Within r2SCAN meta-GGA, Cu2GeTe3 (Imm2) (+1% uniaxial strain along [001], other dimensions held) is found to have a D(E) averaged from about 0.2 eV below to about 0.2 eV above E$_{F}$ of 0.157 states/eV per atom.

Within AM05, NbMnPt$_{2}$ (I4/mmm) (remark: not the ground state) is found to have a D(E) averaged from about 0.2 eV below to about 0.2 eV above E$_{F}$ of 0.660 states/eV per atom, an average electron speed at the Fermi level of 4.268 10⁵ m/s, a spin polarisation of the electronic states near the Fermi level of -33.68 % and a largest atomic spin magnetic moment of 3.032 μ_B.

Nb$_{3}$Rh (Pm-3n) (+2% equibiaxial strain in (111), other strain components zero) was studied in DFT (PBEsol), where its D(E) averaged from about 0.2 eV below to about 0.2 eV above E$_{F}$ equals 0.788 states/eV per atom, its energy relative to the unstrained structure equals 19.00 meV per atom and its mean in-plane stress (negative in compression) equals 8.745 GPa.

Within HISS, VSb2 (I4/mcm) is found to have a D(E) averaged from about 0.2 eV below to about 0.2 eV above E$_{F}$ of 0.369 states/eV per atom.

Within r2SCAN meta-GGA, YNi$_{2}$Sb (P6$_{3}$/mmc) is found to have a D(E) averaged from about 0.2 eV below to about 0.2 eV above E$_{F}$ of 0.709 states/eV per atom.

Within r2SCAN meta-GGA, W$_{2}$B (I4/mcm) (+3.6% [001]/[100] shear strain) is found to have a D(E) averaged from about 0.2 eV below to about 0.2 eV above E$_{F}$ of 0.517 states/eV per atom, an energy relative to the unstrained structure of 8.292 meV per atom and a shearing stress (τ) of 6.015 GPa.

Within r2SCAN+SOC, the (010) surface of TiTaAl4 (Cmcm) (6.1 Å film) is found to have a D(E) averaged from about 0.2 eV below to about 0.2 eV above E$_{F}$ of 0.467 states/eV per atom.

Pd$_{2}$Pt$_{2}$Al (I4/mmm) was studied in sX-LDA, where its D(E) averaged from about 0.2 eV below to about 0.2 eV above E$_{F}$ equals 0.400 states/eV per atom.

Sr2SnIrO6 (C2/m) was studied in r2SCAN+D3(BJ), where its D(E) averaged from about 0.2 eV below to about 0.2 eV above E$_{F}$ equals 0.291 states/eV per atom, its spin polarisation of the electronic states near the Fermi level equals -85.92 % and its largest atomic spin magnetic moment equals 0.525 μ_B.

Within BEEF-vdW, Heusler ScPd2In (Fm-3m) is found to have a D(E) averaged from about 0.2 eV below to about 0.2 eV above E$_{F}$ of 0.544 states/eV per atom and an average electron speed at the Fermi level of 6.116 10⁵ m/s.

Within r2SCAN meta-GGA, Zr$_{2}$PdNiCu$_{2}$In$_{2}$ (P-4m2) is found to have a D(E) averaged from about 0.2 eV below to about 0.2 eV above E$_{F}$ of 0.397 states/eV per atom.

the BaMg$_{5}$Pt$_{2}$(010) surface (Immm) (film thickness 12.2 Å) was studied in r2SCAN+SOC, where its D(E) averaged from about 0.2 eV below to about 0.2 eV above E$_{F}$ equals 0.521 states/eV per atom.

Within r2SCAN meta-GGA, LuHgOS (Cmme) is found to have a D(E) averaged from about 0.2 eV below to about 0.2 eV above E$_{F}$ of 0.630 states/eV per atom.

Within DFT (PBEsol), Ta$_{2}$Ru$_{5}$Co (P4/mmm) (under biaxial strain of +3% in the (100) plane) is found to have a D(E) averaged from about 0.2 eV below to about 0.2 eV above E$_{F}$ of 1.169 states/eV per atom, an energy relative to the unstrained structure of 26.75 meV per atom and a mean in-plane stress (negative in compression) of 9.692 GPa.

Within r2SCAN meta-GGA, η-AuSn$_{4}$ (Ccce) ([001] axis strained by +1.6%, remaining dimensions unchanged) is found to have a D(E) averaged from about 0.2 eV below to about 0.2 eV above E$_{F}$ of 0.411 states/eV per atom, an energy relative to the unstrained structure of 2.130 meV per atom and a longitudinal stress in uniaxial tension (+) or compression (−) of 1.562 GPa.

Within SCAN, TiIn$_{3}$ (I4/mmm) is found to have a D(E) averaged from about 0.2 eV below to about 0.2 eV above E$_{F}$ of 0.475 states/eV per atom and an average electron speed at the Fermi level of 4.848 10⁵ m/s.

Within DFT (PBEsol), Ta5W (P4/mmm) is found to have a D(E) averaged from about 0.2 eV below to about 0.2 eV above E$_{F}$ of 1.094 states/eV per atom.

Ge$_{6}$SiC (P3m1) (under biaxial strain of -3.6% in the (0001) plane) was studied in TPSS, where its D(E) averaged from about 0.2 eV below to about 0.2 eV above E$_{F}$ equals 0.092 states/eV per atom.

PtNi$_{6}$Ge (P-6m2) (in the ferromagnetic phase) was studied in r2SCAN meta-GGA, where its D(E) averaged from about 0.2 eV below to about 0.2 eV above E$_{F}$ equals 1.214 states/eV per atom, its spin polarisation of the electronic states near the Fermi level equals -63.21 % and its largest atomic spin magnetic moment equals 0.549 μ_B.

Within DFT (PBEsol), HfTiN (P4/nmm) is found to have a D(E) averaged from about 0.2 eV below to about 0.2 eV above E$_{F}$ of 0.516 states/eV per atom, a G$_{H}$ of 118.0 GPa, an E$_{VRH}$ of 295.8 GPa, an elastic stiffness constant C$_{11}$ of 350.6 GPa, an elastic stiffness constant C$_{12}$ of 161.6 GPa and an elastic stiffness constant C$_{13}$ of 126.2 GPa.

Within DFT (PBEsol), SrIrRh$_{2}$Ga$_{4}$ (R-3m) is found to have a D(E) averaged from about 0.2 eV below to about 0.2 eV above E$_{F}$ of 0.398 states/eV per atom, a G$_{H}$ of 54.73 GPa, an E$_{VRH}$ of 138.6 GPa, an elastic stiffness constant C$_{11}$ of 222.5 GPa, an elastic stiffness constant C$_{12}$ of 89.28 GPa and an elastic stiffness constant C$_{13}$ of 51.55 GPa.

trigonal BaSi$_{2}$ (P-3m1) (external pressure of 1 GPa) was studied in HSE06 hybrid DFT, where its D(E) averaged from about 0.2 eV below to about 0.2 eV above E$_{F}$ equals 0.190 states/eV per atom and its average electron speed at the Fermi level equals 6.823 10⁵ m/s.

Within DFT (PBEsol), HfSe (P6$_{3}$/mmc) is found to have a D(E) averaged from about 0.2 eV below to about 0.2 eV above E$_{F}$ of 0.281 states/eV per atom and an average electron speed at the Fermi level of 5.301 10⁵ m/s.

CaFe$_{2}$C$_{2}$ (I4/mmm) was studied in MS2, where its D(E) averaged from about 0.2 eV below to about 0.2 eV above E$_{F}$ equals 0.509 states/eV per atom.